[DFT-r2SCAN] Pd₂NiGa (P4/mmm): theoretical energy gap = 0.00 eV
[DFT-HSE06] Ba₅NbTa₃O₁₅ (P-3m1), random solid solution: theoretical energy gap = 4.33 eV
[DFT-HSE06] AgCuSc₂Te₄ (R3m): theoretical energy gap = 0.99 eV
[DFT-HSE06] C5H2F2N2O3 (P21/c): theoretical energy gap = 3.03 eV
[DFT-HSE06] FrZnBi, (11-20)-oriented film, ~9 Å thick, outermost Bi replaced by Sb: theoretical energy gap = 1.36 eV
[DFT-PBEsol] Ga₄Al₂As₃Bi₃ (P3m1): theoretical energy gap = 0.00 eV
[DFT-HSE06] ordered Rb₀.₅Na₀.₅AgTe (P-3m1): theoretical energy gap = 1.27 eV
[DFT-r2SCAN] SrCdBiF (P4/nmm), +1% uniaxial deformation along [110]: theoretical energy gap = 0.82 eV
[DFT-HSE06] TaNb₄Se₂S₂ (C2/m), (001) face, 13.9 Å thick film: theoretical energy gap = 0.00 eV
[DFT-HSE06] Au₂LiPO₄ (I-4) (remark: doubtful): theoretical energy gap = 1.03 eV
[AM05] CsRbNaAlH6 (F-43m), +0.5% biaxial strain in the (001) plane: theoretical energy gap = 2.03 eV
[DFT-HSE06] Mg₁₄CrVO₁₆ (Pmmm): theoretical energy gap = 2.44 eV